DFT results

elpasolite Rb<sub>2</sub>NaGdF<sub>6</sub>
functional: r2SCAN shifted to the HSE06 gap
absorption threshold for vertical transitions at α = 10 μm⁻¹: 9.38 eV
589 nm absorption coefficient due to k-conserving transitions: 0.00 per μm
ideal solar cell efficiency for a 0.5 μm thick absorber with direct absorption only: 0.0 %

skutterudite Co<sub>2</sub>Sn<sub>3</sub>Se<sub>3</sub>
functional: DFT-r2SCAN
distance to the convex hull: 0.0 meV atom⁻¹
atomization energy per atom: 3.70 eV/atom
calculated density: 7.11 g/cm³
formation enthalpy with spin-orbit coupling: -0.343 eV/atom

chalcopyrite MgGeAs<sub>2</sub>(110)/tetragonal AgAlSe<sub>2</sub>(110) stack, fit 2
functional: DFT-HSE06
remark: this method missed its lab check
valence-band edge of MgGeAs<sub>2</sub> above that of AgAlSe<sub>2</sub>: 0.69 eV
conduction-band edge of MgGeAs<sub>2</sub> above that of AgAlSe<sub>2</sub>: -0.09 eV

monoclinic YbNbO<sub>4</sub>, at 600 K
functional: DFT-r2SCAN
cutoff frequency for 50% of the phonon heat transport: 72 cm-1
cutoff frequency for 90% of the phonon heat transport: 386 cm-1

ThGeS in I4/mmm, electron carriers
functional: HSE06 + spin-orbit coupling
thermoelectric power (TEP) at room temperature with doping of 1e+18 per cubic centimetre: 34 uV/K
thermoelectric power (TEP) at room temperature with doping of 1e+19 per cubic centimetre: 34 uV/K
thermoelectric power (TEP) at room temperature with doping of 1e+20 per cubic centimetre: 38 uV/K
thermoelectric power (TEP) at room temperature with doping of 1e+21 per cubic centimetre: 56 uV/K

chalcopyrite BeSiP<sub>2</sub>, temperature: 300
functional: Boltzmann equation in r2SCAN
r²SCAN-calculated mean κ<sub>ph</sub> at room temperature: 126.2 W/m-K
300 K lattice thermal conductivity (LTC) in the lowest-κ direction from r2SCAN Boltzmann transport calculations: 123.55 W/m-K
κ<sub>L</sub>,max/κ<sub>L</sub>,min at room temperature (r2SCAN, BTE): 1.06
average phonon broadening relative to mode frequency at room temperature from the BTE with the r2SCAN functional: 0.24 %
relative coherence contribution to the lattice thermal conductivity at room temperature (BTE, r2SCAN): 0.39 %

U<sub>4</sub>Re<sub>7</sub>Si<sub>6</sub> in Im-3m
functional: DFT-r2SCAN
phonon free energy at 50 K: 37 meV atom⁻¹
phonon free energy at 100 K: 34 meV atom⁻¹
phonon free energy at 200 K: 18 meV atom⁻¹
phonon free energy at 298 K: -9 meV atom⁻¹
phonon free energy at 600 K: -132 meV atom⁻¹
phonon free energy at 1000 K: -355 meV atom⁻¹

K<sub>3</sub>Ca<sub>2</sub>BiO<sub>6</sub> in C2/m
functional: DFT-HSE06
calculated lowest direct bandgap: 3.47 eV

Zn<sub>2</sub>MnTa<sub>2</sub>O<sub>8</sub> in C2/c
functional: r2SCAN+U
compression modulus: 146 GPa

Cu3TaS3Te in R3m, -1% uniaxial strain along [1-100]
functional: DFT-r2SCAN
average volume per atom: 21.9 Å³ per atom

Ca<sub>3</sub>CuAl<sub>3</sub>Sn<sub>2</sub> in P-62m
functional: DFT-PBEsol
average volume per atom: 22.1 Å³ per atom

InAl<sub>2</sub>NAsP in Pc, 2 + 2 superlattice
functional: DFT-PBEsol
ΔH<sub>f</sub>: -0.37 eV/atom

ekanite (Ca<sub>2</sub>ThSi<sub>8</sub>O<sub>20</sub>)
functional: DFT-r2SCAN
refractive index n<sub>⊥</sub> for polarisation normal to c: 1.625
refractive index for light polarized along the c axis: 1.611
experiment: refractive index = 1.58 (ekanite, single crystal, at 589 nm, in the basal plane), refractive index = 1.568 (ekanite, single crystal, at 589 nm, along c)

CsVP<sub>2</sub>O<sub>7</sub> in P2<sub>1</sub>/c
functional: r2SCAN+U
Cs 5p orbital occupancy per atom: 6.0
DOS-weighted average of E − E<sub>VBM</sub> over occupied Cs 5p states: -7.32 eV
V 3d orbital occupancy per atom: 3.0
DOS-weighted average of E − E<sub>VBM</sub> over occupied V 3d states: -2.27 eV
P 3p orbital occupancy per atom: 1.1
DOS-weighted average of E − E<sub>VBM</sub> over occupied P 3p states: -6.84 eV

Mn<sub>3</sub>Ti<sub>5</sub>O<sub>16</sub> in Cm
functional: r2SCAN+U
magnetization M: 0.00 μB/atom

In3Ga5Se4S4 in P1, As substituting for S (site 2 of 4), 1 in 8
functional: r2SCAN+D3(BJ)
remark: doubtful: the moment doesn't fit the electron count, so bands are partly filled on this k-mesh
total magnetization of the cell: 0.778 μ_B
largest on-site spin moment: 0.150 μ_B

Ru<sub>6</sub>CoAg in P4/mmm, cadmium-for-silver substitution (Cd<sub>Ag</sub>), 1 in 4
functional: PET-OMat-S (machine-learned potential)
ΔE<sub>sub</sub>: -0.13 eV

Ga<sub>2</sub>Ge<sub>2</sub>O<sub>7</sub> in C2/m
functional: SevenNet-l3i5 (machine-learned potential)
wavenumber of the lowest-lying optical phonon at the Brillouin zone centre (negative if imaginary): -64.52 cm-1

LiTl<sub>2</sub>SrI<sub>5</sub> in Cmc2<sub>1</sub>
functional: r2SCAN+rVV10
Tl 6s orbital occupancy per atom: 2.0
DOS-weighted average of E − E<sub>VBM</sub> over occupied Tl 6s states: -3.97 eV
Tl 6p orbital occupancy per atom: 0.9
I 5p orbital occupancy per atom: 5.5
DOS-weighted average of E − E<sub>VBM</sub> over occupied I 5p states: -1.48 eV

CePd₂P₂ in I4/mmm
functional: DFT-r2SCAN
ħω_p (intraband, unscreened): 3.83 eV
minimum unscreened plasma energy over polarizations: 3.69 eV
energy of the lowest-lying plasmon: 16.24 eV
opaque-surface solar absorptance α<sub>sol</sub>: 50 %
daylight transmittance of a 10 nm film: 31 %
width of the photon-energy range with hyperbolic dispersion: 0.00 eV

Ti<sub>2</sub>Ru<sub>3</sub>As<sub>2</sub> in R3m, germanium-for-arsenic substitution (Ge<sub>As</sub>), site 3a at 0 0 0.25, in the growth that favours it most
functional: r2SCAN with HSE06 band edges
formation energy (E<sub>F</sub> = E<sub>g</sub>/2): 0.07 eV

PdNi<sub>5</sub> in C2/m, spins alternating (010) planes
functional: DFT-PBEsol
average DOS within approximately ±0.4 eV of the Fermi level: 2.237 states/eV per atom
largest on-site spin moment: 0.328 μ_B
ΔE relative to the ferromagnetic (FM) start: 52.65 meV per Ni atom

Mn<sub>3</sub>FeCr<sub>2</sub>(PO<sub>4</sub>)<sub>6</sub> in P1
functional: r2SCAN+U
stiffness matrix element C<sub>24</sub>: -16.2 GPa
stiffness matrix element C<sub>25</sub>: -17.9 GPa
stiffness matrix element C<sub>26</sub>: -5.7 GPa
stiffness matrix element C<sub>34</sub>: -12.1 GPa
stiffness matrix element C<sub>35</sub>: -14.2 GPa
stiffness matrix element C<sub>36</sub>: -9.5 GPa

AgAsS<sub>2</sub>O<sub>8</sub> in R-3
functional: DFT-r2SCAN
electron DOS mass m<sub>de</sub>: 0.79 m_e
effective density of states in the conduction band at room temperature: 1.7e+19 cm⁻³
energy separation to the next conduction band: 0.53 eV
effective hole mass: 2.9 m_e
m*<sub>DOS</sub>,h: 9.5 m_e
effective density of states at the valence band edge at room temperature: 7.4e+20 cm⁻³

Ba6AgIn5 in Cmmm
functional: DFT-r2SCAN
average volume per atom: 38.0 Å³ per atom

Ba2PaWO6 in Fm-3m
functional: DFT-HSE06
calculated lowest direct bandgap: 1.63 eV

CaLaIr<sub>4</sub> in F-43m
functional: DFT-r2SCAN
interband contribution to ε<sub>2</sub> at 0.5 eV: 58
interband contribution to ε<sub>2</sub> at 0.75 eV: 70
interband contribution to ε<sub>2</sub> at 1 eV: 50
interband contribution to ε<sub>2</sub> at 1.25 eV: 57
interband contribution to ε<sub>2</sub> at 1.5 eV: 67
interband contribution to ε<sub>2</sub> at 2 eV: 33

NiPdF<sub>2</sub> in R-3m
functional: DFT-HSE06
max abs(m) in Ni atomic spheres: 1.73 μ_B
max abs(m) in Pd atomic spheres: 0.44 μ_B
max abs(m) in F atomic spheres: 0.11 μ_B

LaTiSi<sub>2</sub>O<sub>7</sub> in C2
functional: r2SCAN+U shifted to the HSE06 gap
refractive index n for 589 nm light polarised normal to (001): 1.79
b-axis refractive index at 589 nm: 1.83
n<sub>a</sub>(589 nm): 1.86

Ga<sub>2</sub>Si<sub>2</sub>O<sub>7</sub> in P-1, no spin
functional: DFT-HSE06
calculated bandgap: 5.75 eV

Ti<sub>2</sub>Ir<sub>5</sub>AlB<sub>2</sub> in P4/mbm
functional: DFT-r2SCAN
average Ti Bader charge: 1.61 e
average Ir Bader charge: -1.13 e
average Al Bader charge: 2.22 e
average B Bader charge: 0.10 e

Mg<sub>2</sub>Y<sub>2</sub>AgAu<sub>3</sub> in I4mm
functional: DFT-HSE06
wavenumber of the lowest-lying optical phonon at the Brillouin zone centre (negative if imaginary): 41.94 cm-1